Simulation summary

| Compound | Symmetry | Functional | Strongest infrared line [cm-1] | Strongest infrared line's intensity [km/mol] | Total infrared intensity [km/mol] | Highest polar longitudinal frequency [cm-1] |
|---|---|---|---|---|---|---|
| La2YScSe6 | P21/c | r2SCAN+rVV10 and r2SCAN | 155 | 710 | 4313 | 277 |
| SrPtWO6 | P312 | DFT (r2SCAN) | 487 | 4713 | 7761 | 705 |
| Mg5Si2O8F2 | P21/c | DFT (r2SCAN) | 976 | 1255 | 9061 | 1065 |
| ZnTe6O13 | R-3 | DFT (r2SCAN) | 303 | 2921 | 19986 | 789 |